{"formula": "Pt7Sr2", "sg": "R-3m", "xc": "r²SCAN", "mean Bader atomic volume of strontium [Å³]": 16.8, "mean Bader atomic volume of platinum [Å³]": 19.7}
{"formula": "C12H18Cl2N2O2", "sg": "P-1", "xc": "r2SCAN+rVV10", "mean Bader atomic volume of carbon [Å³]": 10.2, "mean Bader atomic volume of hydrogen [Å³]": 4.7, "mean Bader atomic volume of oxygen [Å³]": 20.5, "mean Bader atomic volume of nitrogen [Å³]": 10.9, "mean Bader atomic volume of chlorine [Å³]": 33.5}
{"formula": "Fe2ThSiC", "sg": "Cmcm", "xc": "r²SCAN", "mean Bader atomic volume of thorium [Å³]": 19.5, "mean Bader atomic volume of iron [Å³]": 12.4, "mean Bader atomic volume of silicon [Å³]": 17.3, "mean Bader atomic volume of carbon [Å³]": 12.9}
{"formula": "Rh3RuTi4", "sg": "P4/mmm", "xc": "r²SCAN", "mean Bader atomic volume of titanium [Å³]": 9.4, "mean Bader atomic volume of ruthenium [Å³]": 20.0, "mean Bader atomic volume of rhodium [Å³]": 19.8}
{"formula": "Sn3Hf5Se", "sg": "P63/mcm", "xc": "r²SCAN", "mean Bader atomic volume of hafnium [Å³]": 16.5, "mean Bader atomic volume of tin [Å³]": 27.9, "mean Bader atomic volume of selenium [Å³]": 21.3}
{"formula": "CdNdCsTe3", "sg": "Cmcm", "xc": "r2SCAN+rVV10", "mean Bader atomic volume of cesium [Å³]": 39.7, "mean Bader atomic volume of neodymium [Å³]": 21.3, "mean Bader atomic volume of cadmium [Å³]": 22.7, "mean Bader atomic volume of tellurium [Å³]": 48.8}
{"formula": "GaRhMg", "sg": "P-6m2", "xc": "r²SCAN", "mean Bader atomic volume of magnesium [Å³]": 5.6, "mean Bader atomic volume of rhodium [Å³]": 24.2, "mean Bader atomic volume of gallium [Å³]": 17.6}
{"formula": "ScPa2B6C3", "sg": "P6/mmm", "xc": "r²SCAN", "mean Bader atomic volume of protactinium [Å³]": 17.8, "mean Bader atomic volume of scandium [Å³]": 9.4, "mean Bader atomic volume of boron [Å³]": 7.6, "mean Bader atomic volume of carbon [Å³]": 12.4}
{"formula": "manganese aluminum", "sg": "Pnma", "xc": "r²SCAN", "mean Bader atomic volume of manganese [Å³]": 15.8, "mean Bader atomic volume of aluminum [Å³]": 12.2}
{"formula": "Al4IrCa", "sg": "Pmma", "xc": "r²SCAN", "mean Bader atomic volume of calcium [Å³]": 14.1, "mean Bader atomic volume of iridium [Å³]": 41.7, "mean Bader atomic volume of aluminum [Å³]": 14.0}
{"formula": "SnIr3Mg2", "sg": "P-3m1", "xc": "r²SCAN", "mean Bader atomic volume of magnesium [Å³]": 4.8, "mean Bader atomic volume of iridium [Å³]": 22.8, "mean Bader atomic volume of tin [Å³]": 14.0}
{"formula": "Zn3PdLa2Ge4", "sg": "P-4m2", "xc": "r²SCAN", "mean Bader atomic volume of lanthanum [Å³]": 22.5, "mean Bader atomic volume of palladium [Å³]": 20.3, "mean Bader atomic volume of zinc [Å³]": 15.3, "mean Bader atomic volume of germanium [Å³]": 21.2}
{"formula": "InAu4Ca3", "sg": "R-3m", "xc": "r²SCAN", "mean Bader atomic volume of calcium [Å³]": 13.1, "mean Bader atomic volume of gold [Å³]": 29.7, "mean Bader atomic volume of indium [Å³]": 21.9}
{"formula": "Ga6Ni6Hf", "sg": "Immm", "xc": "r²SCAN", "mean Bader atomic volume of hafnium [Å³]": 14.0, "mean Bader atomic volume of nickel [Å³]": 12.2, "mean Bader atomic volume of gallium [Å³]": 13.6}
{"formula": "Al3CuY", "sg": "I4mm", "xc": "r²SCAN", "mean Bader atomic volume of yttrium [Å³]": 16.5, "mean Bader atomic volume of copper [Å³]": 26.8, "mean Bader atomic volume of aluminum [Å³]": 15.7}
{"formula": "Cu4MgSc5", "sg": "P4/mmm", "xc": "r²SCAN", "mean Bader atomic volume of scandium [Å³]": 12.8, "mean Bader atomic volume of magnesium [Å³]": 24.0, "mean Bader atomic volume of copper [Å³]": 23.8}